Computed values

- In$_4$SSe in C2/m: r2SCAN volume of the conventional unit cell 318.5 Å³, number of formula units Z 2
- Pb2RuO4 in I4/mmm: SevenNet-l3i5 (machine-learned potential) conventional cell volume (Z = 2) 202.4 Å³
- C in P43212: AIREBO (force field) (remark: doubtful: it relaxed to a cell whose proportions differ from the given one's by over 8%) cell volume V (12 atoms) 71.53 Å³
- Al$_2$CuSSe$_3$ in P1: r2SCAN unit cell volume 160.7 Å³, number of formula units Z 1
- F$_4$KMgTl in I4mm: mBEEF volume of the unit cell (Z = 2) 223.7 Å³
- LaMnNO in Pmmn: r2SCAN unit cell volume (8 atoms) 125.4 Å³
- MnPd$_3$Zn$_2$ in P4/mmm: r2SCAN volume of the conventional unit cell (6 atoms) 85.20 Å³
- CaIr$_6$Si$_4$Zr in P6/mmm: MACE-MPA-0 (machine-learned potential) volume of the unit cell 193.1 Å³, number of atoms in the cell 12
- B$_2$DyIO$_4$ in P$\bar{1}$: r2SCAN+rVV10 unit cell volume 255.2 Å³, number of formula units Z 2, volume per atom 15.95 Å³
- BeClI in C2/c: r2SCAN+rVV10 unit cell volume 1396 Å³, number of formula units Z 16, volume per atom 29.08 Å³
- AgNiCu2Al4 in Pmmm: PBE unit cell volume (8 atoms) 111.1 Å³
- BiO$_3$Ti in R$\bar{3}$c: SevenNet-l3i5 (machine-learned potential) conventional cell volume (hexagonal axes) 370.9 Å³, number of atoms in the cell 30
- MnTcF6 in Pmn21: r2SCAN+U cell volume (Z = 4) 456.6 Å³, volume per atom 14.27 Å³
- AlInSb2 in P-4m2: r2SCAN unit cell volume 128.9 Å³, number of atoms in the cell 4
- Na$_2$S$_2$Sr in P$\bar{3}$m1: PET-OMat-S (machine-learned potential) unit cell volume 125.5 Å³, number of formula units Z 1
- Ru$_2$Si$_2$Y in I4/mmm: PBEsol unit-cell volume (Z = 2) 162.6 Å³